tetragonal Sc₂GeSe₄ (I4₁/amd, tetragonal) | r2SCAN+rVV10 | calculated largest spacing between adjacent energy levels near the Fermi level: 0.800 eV | calculated gap between the highest occupied and lowest unoccupied levels: 0.800 eV
2H-ScCuO₂ (P6₃/mmc, hexagonal), Cr at the Sc position (Cr_Sc), 12.5% Cr-doped | HISS | calculated largest spacing between adjacent energy levels near the Fermi level: 4.247 eV | calculated gap between the highest occupied and lowest unoccupied levels: 4.247 eV | total magnetic moment per cell: 3 μB | largest local spin magnetic moment μ_spin: 2.677 μB [experimental value: undoped ScCuO2 (phase not stated): optical gap 3.3 eV]
orthorhombic BaPbHf₂O₆ (Pmm2, orthorhombic), N at the O position (N_O) (site 4 of 4), 8.33% N-doped | r2SCAN | calculated largest spacing between adjacent energy levels near the Fermi level: 2.078 eV | calculated gap between the highest occupied and lowest unoccupied levels: 0.242 eV
monoclinic Sr₄GeTeI₂ (P2/m, monoclinic) | TPSSh | calculated largest spacing between adjacent energy levels near the Fermi level: 0.635 eV | calculated gap between the highest occupied and lowest unoccupied levels: 0.635 eV
trigonal Bi₅SbTe₉ (P3m1, trigonal), neutral Sb self-interstitial (Sbᵢ), supercell of 45 atoms | HSE06+D3(BJ) | calculated largest spacing between adjacent energy levels near the Fermi level: 0.481 eV | calculated gap between the highest occupied and lowest unoccupied levels: 0.000 eV
orthorhombic BaLaCuS₂Se (Cmcm, orthorhombic), neutral vacancy on the Ba sublattice (V_Ba), supercell of 36 atoms | DD-RSH-CAM (remark: doubtful) | calculated largest spacing between adjacent energy levels near the Fermi level: 2.570 eV | calculated gap between the highest occupied and lowest unoccupied levels: 2.570 eV
cubic Cd₄Al₆O₁₂Te (I4̄3m, cubic), Hg at the Al position (Hg_Al), on 1 of 12 sublattice sites | HSE06 | calculated largest spacing between adjacent energy levels near the Fermi level: 2.006 eV | calculated gap between the highest occupied and lowest unoccupied levels: 1.384 eV | total magnetic moment per cell: 1 μB | largest local spin magnetic moment μ_spin: 0.234 μB
triclinic InGa₃Al₂As₆ (P1, triclinic), neutral vacancy on the Al sublattice (V_Al), supercell of 36 atoms | HSE06 (remark: doubtful: the run may have ended in a false, metastable or unconverged electronic or spin state) | calculated largest spacing between adjacent energy levels near the Fermi level: 1.273 eV
triclinic Re₂SeTe₃ (P1̄, triclinic), neutral O interstitial (Oᵢ), supercell of 36 atoms | HSE06 | calculated largest spacing between adjacent energy levels near the Fermi level: 1.041 eV | calculated gap between the highest occupied and lowest unoccupied levels: 1.041 eV
monoclinic Zr₂S₃Te (C2/m, monoclinic) | HSE06+D3(BJ) | calculated largest spacing between adjacent energy levels near the Fermi level: 0.448 eV | calculated gap between the highest occupied and lowest unoccupied levels: 0.448 eV
monoclinic AuPO₄ (C2/c, monoclinic), Se at the O position (Se_O) (site 2 of 2), 4.17% Se-doped | DSH | calculated largest spacing between adjacent energy levels near the Fermi level: 3.602 eV | calculated gap between the highest occupied and lowest unoccupied levels: 3.602 eV
orthorhombic Ga₆P₂As₃Sb (Pmm2, orthorhombic) | WC | calculated largest spacing between adjacent energy levels near the Fermi level: 0.306 eV | calculated gap between the highest occupied and lowest unoccupied levels: 0.306 eV